Computed values

crystal	symmetry	theory	remark	result
Ga₂Ac₂Te	R-3m, #166	r²SCAN+rVV10	-	conventional cell volume (hexagonal axes, Z = 3) 458.9 Å³
Cu₂Ca₂Sr	Cmc2₁, #36	r²SCAN+rVV10	-	conventional cell volume (Z = 4) 585.4 Å³; volume per atom 29.27 Å³
h-yttrium indate	-	PBEsol	-	conventional cell volume (30 atoms) 416.0 Å³; volume per atom 13.87 Å³
CoPt₅Mn₂	P3m1, #156	PBEsol	-	conventional cell volume (8 atoms) 113.2 Å³; volume per atom 14.15 Å³
GeBiSbS₄	R3m, #160	rev-vdW-DF2	-	conventional cell volume (hexagonal axes, Z = 3) 497.9 Å³
B11 AgZr	P4/nmm, #129	EAM (force field)	doubtful: it relaxed to a cell whose proportions differ from the given one's by over 8%	conventional cell volume (Z = 2) 81.41 Å³; volume per atom 20.35 Å³
Sr2Au2Bi3	C2/m	r²SCAN+rVV10	-	conventional cell volume (Z = 2) 401.1 Å³; volume per atom 28.65 Å³
SnGa₂Cr₁₂	I4/m, #87	HSE06	-	conventional cell volume 361.2 Å³; number of formula units Z 2; volume per atom 12.04 Å³
MnPF	P-1, #2	r2SCAN	-	conventional cell volume (6 atoms) 95.76 Å³
ScTiNi	P-62m	r2SCAN	-	conventional cell volume (9 atoms) 150.8 Å³; volume per atom 16.76 Å³
Sc₃Si₂Se	Pmmn, #59	r2SCAN	-	conventional cell volume 225.6 Å³; number of formula units Z 2
Ru₅W	P-62m, #189	PBEsol	-	conventional cell volume 82.23 Å³; number of atoms in the cell 6
P-aurous bromide	-	r²SCAN+rVV10	-	conventional cell volume 217.7 Å³; number of atoms in the cell 8
InSnBi	I4mm	PBEsol+D3	-	conventional cell volume 160.6 Å³; number of formula units Z 2
Ni₂Mg₃	P2₁/m, #11	r2SCAN	-	conventional cell volume (Z = 4) 322.2 Å³; volume per atom 16.11 Å³
Ga₃InP₃Sb	P3m1, #156	PBEsol	-	conventional cell volume (8 atoms) 187.6 Å³